Computed values

Q: What does r²SCAN+U give for CoMnCrO4 (cobalt manganese chromium oxide) in Imma, orthorhombic?
A: The effective mass of electrons along the crystallographic b axis is 1.0 m_e, the electron effective mass me* along the c direction is 1.1 m_e and the electron effective mass along [100] is 1.2 m_e.

Task: estimate the DFT (r2SCAN) result for Ti2N2F in I4/mmm, tetragonal.
Answer: orbital-resolved DOS at EF for Ti 3d (eV⁻¹ per Ti atom) 0.83, orbital-resolved DOS at EF for N 2p (eV⁻¹ per N atom) 0.10 and orbital-resolved DOS at EF for F 2p (eV⁻¹ per F atom) 0.047

Q: What does DFT (r2SCAN) give for the Mn-Pd-Ag compound Mn2Pd9Ag in P4/mmm, tetragonal?
A: The closest Mn–Pd contact distance is 2.74 Å, the minimum Pd–Pd interatomic distance is 2.75 Å and the closest Pd–Ag contact distance is 2.77 Å.

Q: What does r²SCAN+rVV10 give for a-Si60B27N13 (ρ = 2.103 g/cm³) (remark: a learned potential made the glass)?
A: The harmonic lattice specific heat CV at 100 K is 0.286 J/(g K), the harmonic lattice specific heat CV at 150 K is 0.469 J/(g K), the harmonic lattice specific heat CV at 200 K is 0.614 J/(g K), the harmonic lattice specific heat CV at 250 K is 0.723 J/(g K), the harmonic lattice specific heat CV at room temperature is 0.806 J/(g K) and the harmonic lattice specific heat CV at 400 K is 0.918 J/(g K).

Task: estimate the DFT (r2SCAN) result for Ta4Ni2C in Fd-3m.
Answer: atomic volume 14.0 Å³/atom

Task: estimate the r²SCAN+rVV10 shifted to the HSE06 gap result for Ba3TeSe2 in P-3m1, trigonal.
Answer: long-wavelength index of refraction 2.25, clamped-ion dielectric permittivity ε(∞) 5.05, index of refraction at 589 nm 2.41, long-wavelength birefringence 0.005, birefringence value (Δn) at λ = 589 nm 0.001 and photon energy hν at the 1 per micron onset of direct absorption 2.75 eV

Q: What does r²SCAN+U give for Mg2MnTaO6 in P1 (at 300 K)?
A: The ω at 50% κph accumulation is 66 1/cm and the ω at 90% κph accumulation is 199 1/cm.

Q: What does r²SCAN+rVV10 give for Ni(001) on Al2O3(100) (β-gallia structure) (remark: this method failed a lab check: a work of adhesion's change between two substrates)?
A: The work of separation is 0.91 J m⁻², the work of adhesion (capped at twice the metal surface energy) is 0.91 J m⁻² and the Young–Dupré contact angle is 134 deg.
In the lab, Ni on Al2O3 shows a work of adhesion of 0.518 J/m² (polycrystal, sintered at 1400 C in Ar).

Task: estimate the HSE06+D3 result for Y2H2BrI3 in P-6m2 (P3m1 order with 15% unlike pairs).
Answer: volumetric mass density 5.124 g/cm3, mean NN distance 2.667 Å, a 3.937 Å and unit-cell parameter c 30.93 Å

Task: estimate the r²SCAN with spin–orbit coupling result for holes in β-magnesium sulfate.
Answer: thermoelectric power at room temperature and a carrier density of 1e+18 cm⁻³ 698 μV K⁻¹, thermoelectric power at room temperature and a carrier density of 1e+19 cm⁻³ 499 μV K⁻¹, thermoelectric power at room temperature and a carrier density of 1e+20 cm⁻³ 304 μV K⁻¹ and thermoelectric power at room temperature and a carrier density of 1e+21 cm⁻³ 123 μV K⁻¹

Q: What does DFT (r2SCAN) give for C54 TiGe2 in Fddd?
A: The average phonon frequency of the Ti atoms is 236 1/cm and the average phonon frequency of the Ge atoms is 160 1/cm.

Q: What does DFT (r2SCAN) give for CaPt2Ge2 in P4/nmm?
A: The color coordinate L* is 83, the CIELAB a* (+ red, − green) is -2, the b* coordinate in CIELAB colour space is 16 and the C* is 16.